DFT results

SnGeO4 (Pmn21) was studied in MACE-MPA-0 (machine-learned potential), where its conventional cell volume equals 133.6 Å³ and its number of formula units Z equals 2.
Within r2SCAN, Ca₂Ir₃In₉ (Cmcm) is found to have a unit-cell volume (56 atoms) of 1197 Å³ and a volume per atom of 21.38 Å³.
Lu₃InC₆N₁₂ (R3) was studied in PBEsol, where its volume of the unit cell (hexagonal axes, 66 atoms) equals 980.3 Å³.
La₂MnTiO₆ (P2₁/c) was studied in PBE, where its unit cell volume (20 atoms) equals 258.2 Å³ and its volume per atom equals 12.91 Å³.
Cs2Li2SSe (P4mm) was studied in optB88-vdW, where its cell volume V (6 atoms) equals 163.3 Å³ and its volume per atom equals 27.21 Å³.
Within PBEsol, YVGe (P4/nmm) is found to have a volume of the unit cell of 113.1 Å³, a number of atoms in the cell of 6 and a volume per atom of 18.86 Å³.
Within PBE, Sr₂MnFeO₆ (Fm3̄m) is found to have a unit cell volume of 459.1 Å³ and a number of formula units Z of 4.
Within rev-vdW-DF2, Cu2ZnSnSe2S2 (P1) is found to have a volume of the conventional unit cell of 177.4 Å³, a number of formula units Z of 1 and a volume per atom of 22.18 Å³.
Cd₅Te₄S (P3m1) was studied in r²SCAN+rVV10, where its unit-cell volume equals 651.6 Å³, its number of formula units Z equals 2 and its volume per atom equals 32.58 Å³.
Within r²SCAN+rVV10, MnSb₂F₁₂ (P1̄) is found to have a unit cell volume (15 atoms) of 198.9 Å³.
SiSn (I213) was studied in r2SCAN, where its cell volume V (16 atoms) equals 393.6 Å³.
RuNiCuAl (P4mm) was studied in PBEsol, where its cell volume (Z = 1) equals 48.15 Å³ and its volume per atom equals 12.04 Å³.
Within PBEsol, AsTaO₄ (P4̄m2) is found to have a cell volume V (6 atoms) of 64.87 Å³.
CdCl2 (R-3m) was studied in PET-MAD-S 1.6+D3(BJ) (machine-learned potential), where its cell volume V (hexagonal axes) equals 222.1 Å³, its number of atoms in the cell equals 9 and its volume per atom equals 24.68 Å³.
Within PBEsol, K₂PbSnGeSe₄ (Cm) is found to have a cell volume V (18 atoms) of 515.4 Å³.
Sr₃AuN (Pm3̄m) was studied in r²SCAN+SOC, where its conventional cell volume (5 atoms) equals 136.6 Å³.
Within r2SCAN, LaCu3Te3 (R-3) is found to have a volume of the unit cell (hexagonal axes, Z = 6) of 1069 Å³.
Within PET-OMat-S (machine-learned potential), Ta2TiVB4 (P2/m) is found to have a unit-cell volume of 91.27 Å³ and a number of atoms in the cell of 8.
NiP₂ (Pnnm) was studied in PBE, where its unit-cell volume (6 atoms) equals 83.70 Å³.
Within r²SCAN+rVV10, Co₂P₂SeS (P2₁) is found to have a cell volume V (12 atoms) of 164.7 Å³.
NaYSeTe (R3m) was studied in mBEEF, where its unit cell volume (hexagonal axes) equals 343.4 Å³, its number of atoms in the cell equals 12 and its volume per atom equals 28.62 Å³.
Ti3WSi8 (Cm) was studied in PET-OMat-S (machine-learned potential), where its unit-cell volume (Z = 2) equals 343.4 Å³.
Nb₅Mn (Cmmm) was studied in HSE06, where its unit cell volume equals 199.8 Å³ and its number of formula units Z equals 2.
Zn₅Ga₁₆Sn₃SbAs₂₃ (P1) was studied in r2SCAN, where its cell volume V equals 1133 Å³ and its number of formula units Z equals 1.
Within PBEsol, ordered In₀.₇₅Al₀.₂₅N (Pm) is found to have a unit cell volume (8 atoms) of 112.8 Å³.
Within PBE+D3(BJ), B₂PSb (P3m1) is found to have a cell volume V of 57.84 Å³ and a number of atoms in the cell of 4.
ζ′-Au₅Sn was studied in LDA, where its volume of the conventional unit cell (hexagonal axes, 18 atoms) equals 317.1 Å³.
Within r2SCAN, BaMg₂CrH₈ (P3̄m1) is found to have a unit-cell volume (12 atoms) of 132.5 Å³.
NiAlO(AsO₄) (C2/c) was studied in r²SCAN+U, where its unit cell volume equals 345.3 Å³ and its number of atoms in the cell equals 32.
MnPtCu₂ (I4/mmm) was studied in PBEsol, where its unit cell volume (8 atoms) equals 102.4 Å³.
MgMnCu4Si2S8 (Pm) was studied in PET-OMat-S (machine-learned potential), where its volume of the conventional unit cell (Z = 1) equals 300.4 Å³.
Within PBEsol, LaPdCuSn₂ (P4/nmm) is found to have a unit cell volume of 215.5 Å³, a number of formula units Z of 2 and a volume per atom of 21.55 Å³.